Calculated properties

We ran r2SCAN shifted to the HSE06 gap on the iron thorium selenide FeTh2Se5 (C2/c) and found that its n∞ is 2.92, its electronic contribution to the dielectric constant is 8.50, its index of refraction n for 589 nm light is 3.35, its long-wavelength refractive-index anisotropy is 0.111, its Δn at 589 nm is 0.252 and its direct absorption onset at α = 1 μm⁻¹ is 2.08 eV. When Th2Sb3Se (P4mm) is calculated with r²SCAN, the density is 8.80 g/cc, the signed distance to the hull of all other phases (positive above) is -8 meV per atom, the cohesive energy (E_coh) is 4.87 eV/atom and the density of states at the Fermi level is 0.21 per eV per atom. We ran r2SCAN + SOC on p-type carriers in BaSiN2 (Cmce) and found that its S at carrier concentration 1e+18 cm⁻³ and T = 900 K is 751 uV/K, its S at carrier concentration 1e+19 cm⁻³ and T = 900 K is 553 uV/K, its S at carrier concentration 1e+20 cm⁻³ and T = 900 K is 357 uV/K and its S at carrier concentration 1e+21 cm⁻³ and T = 900 K is 178 uV/K. We ran HSE on half-Heusler LuNiSb (F-43m) and found that its theoretical lowest direct bandgap is 1.515 eV. When the Au-In-Ga compound Au8In2Ga (Immm) is calculated with r²SCAN, the electronic density of states N(EF) with SO coupling is 0.28 per eV per atom. We ran r2SCAN + SOC on the lanthanum manganese aluminum carbide LaMn2Al2C (P4/mmm) and found that its orbital magnetic moment of carbon with spins along c is -0.003 μ_B and its m_orb(C) for M ∥ a is 0.000 μ_B. We ran r²SCAN on MoGdO4Cl (C2/m) and found that its average spin moment ms per Gd site including the moments it induces is 7 μ_B. We ran vdW-DF2 on MgIn2O4 (Cmce) and found that its cell volume per atom is 14 A^3/atom. We ran r2SCAN shifted to the HSE06 gap on the sodium ruthenium fluoride Na6RuF12 (P-1) and found that its n∞ is 1.58, its electronic contribution to the dielectric constant is 2.49, its index of refraction n for 589 nm light is 1.74, its long-wavelength refractive-index anisotropy is 0.268, its Δn at 589 nm is 0.586 and its direct absorption onset at α = 1 μm⁻¹ is 2.42 eV. We ran r2SCAN shifted to the HSE06 gap on BiMg2InO6 (R3) and found that its theoretical energy difference ΔE (absorption onset minus band gap) is 0.14 eV, its direct absorption onset at α = 10 μm⁻¹ is 3.35 eV, its coefficient of direct absorption for 589 nm light is 0.00 per μm and its ideal solar conversion efficiency of a 0.5 micron thick PV cell without phonon-assisted absorption is 7.7 %. When the Pt-Cu-Ni compound Pt2Cu5Ni (I4/mmm) is calculated with r²SCAN, the softest optical mode frequency at q = 0 (negative if unstable) is 66.12 cm-1. We ran MACE-MPA-0 (machine-learned potential) on the calcium iron nickel silicide CaFeNiSi2 (I-4m2) (-3% biaxial strain in the (001) plane) and found that its elastic strain energy is 15.26 meV per atom and its mean in-plane stress (negative in compression) is -5.393 GPa. We ran r²SCAN on the Mn-Rh-Pt compound MnRh3Pt12 (P4/mmm) and found that its net spin moment is 0.0 Bohr magnetons per atom. We ran HSE on the rubidium uranium sulfide Rb5US5 (C2/m) and found that its theoretical smallest direct band-gap energy Eg,dir is 2.53 eV. We ran HSE on Rb3La3S3Te2Se (Cm) and found that its cell volume per atom is 35 A^3/atom. When the silver cobalt fluoride AgCoF4 (Cmmm) is calculated with r2SCAN+U, the net spin moment is 0.0 Bohr magnetons per atom. When the manganese tantalum oxide MnTaO4 (P-1) (at 600 K) is calculated with r2SCAN+U, the ω at 50% κph accumulation (100 nm grains) is 82 cm-1 and the ω at 90% κph accumulation (100 nm grains) is 344 cm-1. When the rubidium potassium thallium bromide RbK2TlBr4 (P2/m) is calculated with rSCAN (remark: doubtful: it includes the strain energy of another functional's geometry), the enthalpy of formation is -1.8 eV/atom. When InNa2SbI5Br (P1) is calculated with r²SCAN, the directional harmonic mean hole mass ⟨1/mh*⟩⁻¹ is 0.315 m_0, the highest Γ-point phonon frequency of the simulation cell is 155.5 cm-1 and the E_mix (ref. Na2InSbI6 and Na2InSbBr6, both R3) is 5.031 meV per atom. When the calcium gallium aluminum selenide CaGaAlSe4 (I-4) is calculated with r²SCAN, the density is 4.04 g/cc, the signed distance to the hull of all other phases (positive above) is 43 meV per atom and the cohesive energy (E_coh) is 3.91 eV/atom. When electrons as charge carriers in V2O11Se2 (C2/c) is calculated with r2SCAN + SOC, the maximum power factor divided by relaxation time at 300 K is 8.5 ×10¹⁰ W/(m K² s), the maximum power factor divided by relaxation time at 600 K is 12 ×10¹⁰ W/(m K² s) and the maximum power factor divided by relaxation time at 900 K is 11 ×10¹⁰ W/(m K² s). We ran r2SCAN + SOC on electrons as charge carriers in Na2HPO4 (P21/c) and found that its maximum power factor divided by relaxation time at 300 K is 3.0 ×10¹⁰ W/(m K² s), its maximum power factor divided by relaxation time at 600 K is 8.3 ×10¹⁰ W/(m K² s) and its maximum power factor divided by relaxation time at 900 K is 15 ×10¹⁰ W/(m K² s). We ran r²SCAN on Sc4MgZnAl2 (R-3m) and found that its enthalpy of formation is -0.4 eV/atom. When the (11-20) facet of niobium ruthenium boride Nb7Ru6B8 (P6/m) (terminated by Nb (out of NbB) over Nb, B (out of NbB) and Ru) is calculated with r²SCAN, the scalar surface stress ½ Tr f (positive if tensile) is 1.7 N/m. When the radium ytterbium niobium oxide Ra3YbNb2O9 (P-3m1) is calculated with r²SCAN, the Yb spin moment magnitude (with SOC) is 0.25 μ_B and the net spin magnetic moment including spin–orbit interaction is 0.02 μB per formula unit. When electrons as charge carriers in silver copper aluminum selenide AgCuAl2Se4 (I-42m) is calculated with r2SCAN + SOC, the S at carrier concentration 1e+18 cm⁻³ and T = 600 K is -354 uV/K, the S at carrier concentration 1e+19 cm⁻³ and T = 600 K is -171 uV/K and the S at carrier concentration 1e+20 cm⁻³ and T = 600 K is -55 uV/K. We ran HSE06 + SOC on p-type carriers in Th-Pt-Sn compound ThPtSn (F-43m) and found that its maximum power factor divided by relaxation time at 300 K is 23 ×10¹⁰ W/(m K² s), its maximum power factor divided by relaxation time at 600 K is 59 ×10¹⁰ W/(m K² s) and its maximum power factor divided by relaxation time at 900 K is 87 ×10¹⁰ W/(m K² s). When CuCdAsO5H (Pnma) is calculated with HSE, the max abs(m) in Cu atomic spheres is 0.77 μ_B. When TlBO3 (C2/c) is calculated with r2SCAN+rVV10, the cell volume per atom is 11 A^3/atom. When TiSiGe (P2/c) is calculated with r2SCAN+rVV10, the N(E) within ~0.4 eV of EF is 0.350 states/eV per atom. We ran r2SCAN+rVV10 shifted to the HSE06 gap on Na5At4Cl (I4/mmm) and found that its direct absorption onset at α = 1 μm⁻¹ is 3.58 eV, its theoretical energy difference ΔE (absorption onset minus band gap) is 0.03 eV, its direct absorption onset at α = 10 μm⁻¹ is 4.70 eV, its coefficient of direct absorption for 589 nm light is 0.00 per μm and its ideal solar conversion efficiency of a 0.5 micron thick PV cell without phonon-assisted absorption is 0.9 %. When the lithium zirconium rhodium germanide LiZrRhGe (F-43m) is calculated with PET-OMAD-S (machine-learned potential), the longitudinal sound speed in the polycrystalline material is 5.296 km s⁻¹, the polycrystalline shear wave velocity is 2.700 km s⁻¹ and the elastic Debye temperature θD is 366.5 K.